Simulation summary

Within r2SCAN, YPt2Ge3 (C2/m) is found to have a Fermi-level density of states of 0.26 per eV per atom. PuPt<sub>2</sub>GeH (No. 63) was studied in r2SCAN, where its Fermi-level density of states equals 0.42 per eV per atom. Within r2SCAN, Sc<sub>2</sub>PdPt<sub>9</sub> (No. 123) is found to have a Fermi-level density of states of 0.93 per eV per atom. Within r2SCAN, MnIrZn<sub>2</sub> (No. 225) is found to have a Fermi-level density of states of 0.25 per eV per atom. Y<sub>6</sub>Rh<sub>2</sub>N (No. 14) was studied in r2SCAN, where its Fermi-level density of states equals 0.79 per eV per atom. Within r2SCAN, Ca<sub>3</sub>PdAg (No. 14) is found to have a Fermi-level density of states of 0.54 per eV per atom. Within r2SCAN, Zr2CBi (R3m) is found to have a Fermi-level density of states of 0.42 per eV per atom. CuAu<sub>4</sub>Si (No. 123) was studied in r2SCAN, where its Fermi-level density of states equals 0.38 per eV per atom. Ti6AgBi2 (P-62m) was studied in r2SCAN, where its Fermi-level density of states equals 0.76 per eV per atom. Within r2SCAN, Co<sub>2</sub>MnIn (No. 123) is found to have a Fermi-level density of states of 0.57 per eV per atom. Within r2SCAN, La<sub>2</sub>MgIn<sub>5</sub> (No. 139) is found to have a Fermi-level density of states of 0.48 per eV per atom. Within r2SCAN, MoNiRu<sub>2</sub> (No. 123) is found to have a Fermi-level density of states of 0.56 per eV per atom. Within r2SCAN, LiTaIr<sub>2</sub> (No. 225) is found to have a Fermi-level density of states of 0.054 per eV per atom. Within r2SCAN+rVV10, CaPtBi<sub>2</sub> (No. 129) is found to have a Fermi-level density of states of 0.41 per eV per atom. ζ-V<sub>4</sub>C<sub>3</sub> was studied in r2SCAN, where its Fermi-level density of states equals 0.58 per eV per atom. Within r2SCAN, Pd<sub>2</sub>PtGa (No. 69) is found to have a Fermi-level density of states of 0.57 per eV per atom. Within r2SCAN, cubic double perovskite NaBa<sub>2</sub>OsO<sub>6</sub> is found to have a Fermi-level density of states of 0.38 per eV per atom. Sc<sub>2</sub>CrRh<sub>5</sub>B<sub>2</sub> (No. 127) was studied in r2SCAN, where its Fermi-level density of states equals 0.33 per eV per atom. CaPtSn<sub>3</sub> (No. 107) was studied in r2SCAN, where its Fermi-level density of states equals 0.28 per eV per atom. EuPd<sub>2</sub>Pt<sub>3</sub> (No. 191) was studied in r2SCAN, where its Fermi-level density of states equals 1.25 per eV per atom. Within r2SCAN, Co5Al (Cmmm) is found to have a Fermi-level density of states of 0.60 per eV per atom. Y<sub>2</sub>NiSi (No. 11) was studied in r2SCAN, where its Fermi-level density of states equals 0.34 per eV per atom. KNa2ZnF6 (P21/c) was studied in r2SCAN, where its Fermi-level density of states equals 0.47 per eV per atom. Within r2SCAN, MgCr<sub>6</sub>Ge<sub>6</sub> (No. 38) is found to have a Fermi-level density of states of 0.25 per eV per atom.